DFT results

| Compound | Space group | Theory | Remark | Net moment [μB/formula unit] |
|---|---|---|---|---|
| B4GdLiRh4 | F222, #22 | r2SCAN meta-GGA | - | 0.00 |
| B3Cr2 | Cmcm, #63 | r2SCAN meta-GGA | - | 0.00 |
| weberite-type Ag2CrF7Ni | - | r2SCAN+U | the magnetic order is undecided | 0.00 |
| Nb2NiS5 | Cmcm | r2SCAN+rVV10 | - | 0.00 |
| BaCr2P4O14 | P-1 | PBE+U | other calculations of this phase find no net moment | 6.01 |
| BH4I3Sr2 | R3m, #160 | r2SCAN meta-GGA | - | 0.00 |
| As6HfK2O12 | P-3, #147 | r2SCAN meta-GGA | - | 0.00 |
| P8SSn9 | I4/mmm, #139 | DFT (PBEsol) | - | 0.00 |
| Na2PbSnO3 | R3 | r2SCAN meta-GGA | - | 0.00 |
| gamma-CuI | F-43m | r2SCAN meta-GGA | - | 0.00 |
| MoO5P | C2/c, #15 | DFT (PBEsol) | another spin order may be lower | 1.00 |
| Fe7Li5O12 | C2, #5 | r2SCAN meta-GGA | - | 13.01 |
| NdS3Ta | Pma2, #28 | DFT (PBE) | 4f moments left out | 0.00 |
| Be4C3Nb | R-3m, #166 | r2SCAN meta-GGA | - | 0.00 |
| LiCo3O6 | C2/m | HSE06 hybrid DFT | other calculations of this phase find no net moment | 2.0 |
| Nb5Sn2Te2 | C2/m | r2SCAN+rVV10 | - | 0.00 |